{"formula": "In7 P3 Sb4", "sg": "Imm2", "xc": "PET-OMat-S (machine-learned potential)", "conventional cell volume (Z = 2) [Å³]": 894.8, "volume per atom [Å³]": 31.96}
{"formula": "Ga1 Ge2 Sr1 Zn1", "sg": "I-4m2", "xc": "PET-MAD-S 1.6 (machine-learned potential)", "remark": "doubtful: it relaxed to a cell whose proportions differ from the given one's by over 8%", "unit-cell volume [Å³]": 213.4, "number of formula units Z": 2}
{"formula": "Co8 Fe7 Te2", "sg": "P4mm", "xc": "r2SCAN meta-GGA", "conventional cell volume (Z = 1) [Å³]": 231.4}
{"formula": "Ba1 Cu3 O4", "sg": "Cmmm", "xc": "MACE-MPA-0 (machine-learned potential)", "volume of the conventional unit cell [Å³]": 250.2, "number of atoms in the cell": 16, "volume per atom [Å³]": 15.64}
{"formula": "Be1 O6 Zn5", "sg": "P31m", "xc": "r2SCAN meta-GGA", "cell volume V [Å³]": 129.7, "number of formula units Z": 1}
{"formula": "ordered Cs1.5Li1.5Bi", "sg": "R-3m", "xc": "MACE-MPA-0 (machine-learned potential)", "cell volume (hexagonal axes) [Å³]": 1017, "number of atoms in the cell": 24, "volume per atom [Å³]": 42.38}
{"formula": "Ag1 O4 Sb1 Zn1", "sg": "I-4", "xc": "Hartree-Fock", "unit cell volume [Å³]": 252.6, "number of formula units Z": 2, "volume per atom [Å³]": 18.05}
{"formula": "Ge1 Hf2 O8 Si1", "sg": "Cmm2", "xc": "PET-MAD-S 1.6 (machine-learned potential)", "conventional cell volume [Å³]": 250.9, "number of atoms in the cell": 24, "volume per atom [Å³]": 10.45}